At the PBE level, tetragonal spinel cadmium manganite shows a unit cell volume (Z = 4) of 344.4 Å³ and a volume per atom of 12.30 Å³.

According to PBE, AuInTe2 in P3m1 has a unit cell volume (4 atoms) of 140.1 Å³.

At the SevenNet-0 (machine-learned potential) level, AlPd2 in Pnma shows a unit cell volume of 177.5 Å³ and a number of atoms in the cell of 12.

According to r²SCAN, Fe4YZr in F-43m has a unit cell volume of 378.0 Å³ and a number of atoms in the cell of 24.

At the PBEsol level, Mg2Y3Li in P4/mmm shows a unit cell volume (6 atoms) of 156.2 Å³ and a volume per atom of 26.04 Å³.

At the vdW-DF2 level, AlAuS2 in Ibam shows a unit cell volume of 388.9 Å³ and a number of formula units Z of 4.

At the r2SCAN+rVV10 level, PaH2I2 in R-3m shows a unit cell volume (hexagonal axes, 15 atoms) of 341.2 Å³.

At the r2SCAN+D3(BJ) level, Li2Ag2SeS in Pm shows a unit cell volume of 110.2 Å³, a number of formula units Z of 1 and a volume per atom of 18.37 Å³.

According to r²SCAN, CuO4ScZn2 in P-3m1 has a unit cell volume of 98.00 Å³ and a number of atoms in the cell of 8.

According to PET-OMat-S (machine-learned potential), Hg2SeTe in R3m has a unit cell volume (hexagonal axes, 24 atoms) of 812.9 Å³ and a volume per atom of 33.87 Å³.

According to rev-vdW-DF2, trigonal strontium digermanide has a unit cell volume (Z = 1) of 76.08 Å³ and a volume per atom of 25.36 Å³.

At the PET-OMat-S (machine-learned potential) level, Ta8In in I4/mmm shows a unit cell volume (18 atoms) of 336.6 Å³ and a volume per atom of 18.70 Å³.